According to r2SCAN meta-GGA, PdMgCaGe₂ in I4̄m2 has a quadrupole coupling size (Mg) of 0.949 MHz, a highest NQR line (Mg) of 0.285 MHz, a field gradient Vzz (Pd) of -0.92 ×10²¹ V/m², a field gradient's asymmetry (Pd) of 0.00, a quadrupole coupling size (Pd) of 14.6 MHz and a highest NQR line (Pd) of 4.39 MHz.
According to r2SCAN meta-GGA, the (12-30) surface of Tl2Si4O9 in P63/m (remark: perhaps lowered by a distortion) has a surface energy of 1.17 J/m2.
According to HSEsol, Hf2NbRh6Zn3 in Immm (-2.25% uniaxial strain along [010]) has a computed band gap of 0.00 eV.
At the r2SCAN meta-GGA level, SrLa2Rh4As4 in Pmmm shows a permittivity at 633 nm (ε1) of 3.8 and a permittivity at 633 nm (ε2) of 16.
According to r2SCAN meta-GGA, a (210) slab of cubic rubidium cadmium fluoride in Pm3̄m (terminated by a half-occupied layer of RbF over CdF₂, from the bulk band edges) has a surface electron affinity of 2.37 eV.
According to r2SCAN meta-GGA, Ir₃ZrY₂ in P3̄m1 has a volume of 19.3 Å³/atom.
At the r2SCAN meta-GGA level, Zn₂Ir₂Th in P4/mmm shows a states at the Fermi level per eV per atom of its element (Th 6d) of 0.48, a states at the Fermi level per eV per atom of its element (Th 5f) of 0.14, a states at the Fermi level per eV per atom of its element (Ir 5d) of 0.34 and a states at the Fermi level per eV per atom of its element (Zn 3d) of 0.008.
According to r2SCAN meta-GGA, MgN₃O₉ in Cc has a net magnetic moment of 0.08 μB/atom.
At the r2SCAN meta-GGA level, a (110) slab of VLiSi₂O₆ clinopyroxene in C2/c (thickness t = 12.5 Å) shows a largest spin moment on one atom of 1.608 μB.
At the r2SCAN meta-GGA level, ordered Si₀.₅Ge₀.₅ in Fmmm ((001) in-plane biaxial strain of -0.5%) shows an energy relative to the unstrained cell of 0.613 meV/atom and a mean in-plane stress, positive in tension of -0.791 GPa.
According to r2SCAN+rVV10, PtPbO₂ in Imma has a density of 11.91 g/cm³, an energy above competing phases of 12 meV/atom and a cohesive energy of 4.66 eV/atom.
According to r2SCAN+U, Mn₂NiTl₃Cl₉ in P3̄m1 has an energy above hull of 20 meV/atom, a density of 4.99 g/cm³ and a formation energy with spin-orbit coupling of -1.299 eV/atom.
According to PET-OMat-S (machine-learned potential), Ti4GaSiN2 in P-6m2 has a lowest optical phonon at the zone centre (negative if imaginary) of 106.6 cm⁻¹.
At the r2SCAN+U level, FeGeF4 in Pmn21 shows an electrons per atom (filled shells, Fe 3d) of 6.1, a band centre from the valence band top (filled shells, Fe 3d) of -3.22 eV, an electrons per atom (filled shells, Ge 4s) of 1.7, a band centre from the valence band top (filled shells, Ge 4s) of -4.58 eV, an electrons per atom (filled shells, Ge 4p) of 0.9 and a band centre from the valence band top (filled shells, Ge 4p) of -4.63 eV.
At the r2SCAN+rVV10 level, ZnBaOTe in P6₃mc shows an elastic constant (C11) of 89.1 GPa, an elastic constant (C12) of 51.1 GPa, an elastic constant (C13) of 31.2 GPa, an elastic constant (C33) of 65.6 GPa and an elastic constant (C44) of 21.2 GPa.
At the r2SCAN0 level, Al4P2AsSb in R3m (at 4 GPa) shows a computed band gap of 1.48 eV.